Calculated properties

Task: estimate the WC result for rhombohedral Sn₂Hg₂SSeTe₂ (R3m, no. 160).
Answer: N(E) within ~0.2 eV of E_F 0.209 states/eV per atom

Task: estimate the r²SCAN + SOC result for Sr2ScPaO6 (P21/c).
Answer: spin-splitting energy ΔE (VB) 0.00 meV, linear-in-k valence-band spin-splitting parameter 0.00 eV Å, conduction band spin-splitting energy 0.00 meV and linear spin-splitting coefficient of the conduction band 0.00 eV Å

Q: What does Boltzmann equation in r²SCAN give for hexagonal SrGa₂O₄ (P6₃, no. 173)?
A: The relative coherence contribution to the lattice thermal conductivity at 300 K (BTE, r2SCAN) is 54.88 %, the κ_ph anisotropy (most conductive over least conductive direction) at T = 300 K in r2SCAN is 1.06, the smallest principal value of the lattice thermal conductivity tensor at 300 K calculated with the r²SCAN functional is 1.05 W m⁻¹ K⁻¹, the mean fractional phonon linewidth ⟨Γ/ω⟩ at T = 300 K from r²SCAN is 4.4 % and the mean κ_lat at T = 300 K obtained by solving the phonon Boltzmann equation with r2SCAN force constants is 1.07 W m⁻¹ K⁻¹.

Q: What does HSE06 hybrid DFT give for triclinic C₁₅H₁₀BrClO₃S (P1̄, no. 2)?
A: The calculated direct band gap is 4.03 eV and the calculated band-gap energy (incl. SOC) is 4.00 eV.

Task: estimate the r²SCAN + SOC result for Cs3Ta(O2)4 (I-42m).
Answer: spin-splitting energy ΔE (VB) 0.00 meV and conduction band spin-splitting energy 0.00 meV

Task: estimate the r²SCAN + SOC result for orthorhombic PrRhC₂ (Amm2, no. 38) (remark: The undoped crystal's own electrons and holes change the coefficient by 10 μV/K or more up to 10²¹ per cm³ at 300 K, up to 10²¹ at 600 K and up to 10²¹ at 900 K, and the second set's often at heavier doping and lower temperature too. Those values, of which some even have their sign reversed, hang on the overlap, and on giving electrons and holes the same relaxation time. r2SCAN can close a real gap).
Answer: thermopower S (undoped, c direction, 300 K) 14 μV/K, thermopower S (undoped, c direction, 600 K) 28 μV/K and thermopower S (undoped, c direction, 900 K) 42 μV/K

Task: estimate the r2SCAN meta-GGA result for hexagonal BePo (P6₃mc, no. 186).
Answer: net spin moment 0.00 μ_B/atom

Task: estimate the r2SCAN meta-GGA result for monoclinic Li₄ScOsO₆ (C2, no. 5).
Answer: maximum spin moment within an atomic sphere 1.38 Bohr magnetons